compound, space group, theory, result
Mg3Au8, C2/m, r2SCAN meta-GGA, distance to the convex hull 3 meV/atom; cohesive energy 3.38 eV atom⁻¹; density of states at the Fermi energy 0.26 per eV per atom; Sommerfeld constant without mass enhancement 6.7 mJ/(mol K²); ρ_calc 14.38 g/cc; DFT+SOC formation energy -0.432 eV atom⁻¹
MgPd7Au4, P-1, r2SCAN meta-GGA, distance to the convex hull 6 meV/atom; cohesive energy 3.92 eV atom⁻¹; density of states at the Fermi energy 0.50 per eV per atom; Sommerfeld constant without mass enhancement 14.2 mJ/(mol K²); ρ_calc 13.59 g/cc; DFT+SOC formation energy -0.250 eV atom⁻¹
TiSnTe2, R-3m, r2SCAN+rVV10, distance to the convex hull 140 meV/atom; cohesive energy 3.83 eV atom⁻¹; density of states at the Fermi energy 0.58 per eV per atom; Sommerfeld constant without mass enhancement 5.44 mJ/(mol K²); ρ_calc 6.13 g/cc; DFT+SOC formation energy -0.477 eV atom⁻¹
Fr2CrBr4, I4/mmm, r2SCAN+U+rVV10, distance to the convex hull 17 meV/atom; density of states at the Fermi energy 0.10 per eV per atom; Sommerfeld constant without mass enhancement 1.68 mJ/(mol K²); ρ_calc 5.27 g/cc; DFT+SOC formation energy -1.575 eV atom⁻¹